DFT results

* trigonal cesium thallium magnesium bromide (Cs3Tl2MgBr9) [#164]: r2SCAN+rVV10 interband ε2 (3 eV) 1.2, interband ε2 (5 eV) 0.50
* tetragonal strontium magnesium platinum silicide (Sr2MgPt4Si3) [#115]: r²SCAN colour CIELAB (L*) 78, colour CIELAB (a*) 2, colour CIELAB (b*) 3, colour CIELAB (C*) 4
* monoclinic lanthanum yttrium ruthenium silicide (LaYRu2Si4) [#6]: r²SCAN states at the Fermi level per eV per atom of its element (La 5d) 0.54, states at the Fermi level per eV per atom of its element (La 4f) 0.084, states at the Fermi level per eV per atom of its element (Y 4d) 0.55, states at the Fermi level per eV per atom of its element (Ru 4d) 0.45, states at the Fermi level per eV per atom of its element (Si 3p) 0.22
* trigonal barium bismuth thorium oxide (Ba3Bi2ThO9) [#164]: r²SCAN states at Fermi level with spin-orbit coupling 0.03 per eV per atom
* Mo(110) on CaMoO4(112) (scheelite structure): r2SCAN+rVV10 with HSE06 band edges electron barrier 0.61 eV
* rock-salt NiO: r2SCAN0 elastic constant C33 422 GPa, elastic constant C44 104 GPa, elastic constant C66 104 GPa; vs expt.: C44 110 GPa
* tetragonal strontium cobalt iron oxide (Sr2CoFeO6) [#139]: r2SCAN+U field gradient Vzz (Sr) -1.34 ×10²¹ V/m², field gradient's asymmetry (Sr) 0.00, quadrupole coupling size (Sr) 9.86 MHz, highest NQR line (Sr) 1.64 MHz, field gradient Vzz (Co) 9.89 ×10²¹ V/m², field gradient's asymmetry (Co) 0.00
* TiTa3B8 [P6/mmm], spin-orbit: if heavy: Eliashberg theory (on r2SCAN's linear response, with PBEsol's spin-orbit correction) superconducting temperature by isotropic Eliashberg theory in r2SCAN, with any correction for spin-orbit coupling 2.1 K, superconducting temperature by anisotropic Eliashberg theory in r2SCAN, with any correction for spin-orbit coupling 2.4 K, electron-phonon coupling λ 0.49, logarithmic mean energy of the phonons that couple 32.9 meV, Sommerfeld coefficient γ in r2SCAN, with any correction for spin-orbit coupling 10.64 mJ/(mol K²), London penetration depth without defects in r2SCAN, with any correction for spin-orbit coupling 32 nm
* hexagonal Zr-Ir-Pt-Al compound Zr3IrPt2Al3 [#189]: r²SCAN plasma frequency 3.03 eV, rms Fermi velocity 3.44 ×10⁵ m/s, resistivity times mean free path 21.1 ×10⁻¹⁶ Ω m², lowest plasma frequency 2.38 eV, highest plasma frequency 4.03 eV, resistivity times mean free path along best axis 12.8 ×10⁻¹⁶ Ω m²
* orthorhombic Y-In-Al compound Y6InAl5 [#71]: r²SCAN resistivity times mean free path along worst axis 26.7 ×10⁻¹⁶ Ω m²
* orthorhombic lithium titanium oxide (LiTiO2) [#70]: HSE06 calculated band gap 1.2 eV
* monoclinic Rb2CuV2O4(PO4)2 [#14]: r2SCAN+U energy above hull 0.0 meV/atom, density 3.63 g/cm³